Calculated properties

Task: estimate the r2SCAN result for Sr3Pd2In9 (space group Immm).
Answer: color coordinate L* 81, CIELAB a* (+ red, − green) 2, CIELAB b* 1 and CIE 1976 a,b chroma 2

Task: estimate the r2SCAN result for LaCuAlSi2 (space group I-4m2, #119).
Answer: color coordinate L* 76, CIELAB a* (+ red, − green) 5, CIELAB b* 0.00 and CIE 1976 a,b chroma 5

Q: What does r2SCAN give for Ca3Ag2Au9 (space group Immm)?
A: The color coordinate L* is 82, the CIELAB a* (+ red, − green) is 2, the CIELAB b* is 12 and the CIE 1976 a,b chroma is 12.

Q: What does r2SCAN give for ScRu2Al (space group P4/mmm, #123)?
A: The color coordinate L* is 64, the CIELAB a* (+ red, − green) is 17, the CIELAB b* is -6 and the CIE 1976 a,b chroma is 18.

Q: What does r2SCAN give for Mg3PdAg2 (space group P-3m1, #164)?
A: The color coordinate L* is 85, the CIELAB a* (+ red, − green) is 7, the CIELAB b* is -3 and the CIE 1976 a,b chroma is 7.

Task: estimate the r2SCAN result for ScCuAg (space group P4/mmm, #123).
Answer: color coordinate L* 76, CIELAB a* (+ red, − green) -8, CIELAB b* 2 and CIE 1976 a,b chroma 8

Q: What does r2SCAN give for VMnPtGa (space group F-43m, #216)?
A: The color coordinate L* is 76, the CIELAB a* (+ red, − green) is -1, the CIELAB b* is 5 and the CIE 1976 a,b chroma is 5.

Task: estimate the r2SCAN result for SrPdPtP (space group Imm2, #44).
Answer: color coordinate L* 70, CIELAB a* (+ red, − green) 1, CIELAB b* -6 and CIE 1976 a,b chroma 6